First-principles data

orthorhombic yttrium borate (100)/tin selenide (010) (Cmcm) | r²SCAN+rVV10 | shortest distance across 2.35 Å
bct indium (110)/tetragonal tristrontium silicate (101) | r²SCAN+rVV10 | shortest distance across 2.08 Å | interface dipole 1.24 eV
Fm-3m TaN(100) on Pnma Ca2Si(100) | r²SCAN+rVV10 | shortest distance across 2.35 Å | interface dipole 0.91 eV
hexagonal Hf5Si3 (0001)/tetragonal lanthanum oxyfluoride (101) | r²SCAN+rVV10 | shortest distance across 2.05 Å | interface dipole 1.56 eV
cubic FeCo (110)/cubic boron phosphide (110) | r²SCAN+rVV10 | shortest distance across 2.02 Å | interface dipole -0.166 eV
tetragonal yttrium disilicide (001)/cubic zinc telluride (110), lattice match 2 | r²SCAN+rVV10 | shortest distance across 2.31 Å | interface dipole 0.0814 eV
cubic BaMoO3 (100)/silicon carbide (110) (F-43m) | r²SCAN+rVV10 | shortest distance across 1.70 Å | interface dipole -2.22 eV
tantalum nitride (11-20) (P-62m)/face-centered cubic aluminum (100) | r²SCAN+rVV10 | shortest distance across 1.91 Å
hexagonal thulium (0001)/rhombohedral boron subphosphide (0001) | r²SCAN+rVV10 | shortest distance across 2.39 Å | interface dipole -1.32 eV
hexagonal dysprosium (10-10)/orthorhombic silver sulfate (111) | r²SCAN+rVV10 | shortest distance across 2.22 Å | interface dipole -0.65 eV
orthorhombic SrSn (001)/cubic lanthanum oxide (110) | r²SCAN+rVV10 | shortest distance across 2.37 Å | interface dipole 1.63 eV
tetragonal iron palladium (001)/hexagonal gallium nitride (11-20) | r²SCAN+rVV10 | shortest distance across 1.98 Å | interface dipole 0.23 eV
tetragonal PZT 50/50 (110) [perovskite (100)]/spinel zinc chromite (100) | r²SCAN+rVV10 | shortest distance across 1.91 Å | interface dipole -1.83 eV
CaF2-type nickel disilicide (110)/tetragonal magnesium silicon arsenide (100), lattice match 2 | r²SCAN+rVV10 | shortest distance across 2.31 Å | interface dipole -0.0568 eV
P42/n Hf3Ge(110) on F-43m GaP(110) | r²SCAN+rVV10 | shortest distance across 2.47 Å | interface dipole -0.82 eV
P63/mmc Ti2AlN(10-10) on P42/mnm SnO2(100), fit 2 | r²SCAN+rVV10 | shortest distance across 1.79 Å | interface dipole -1.69 eV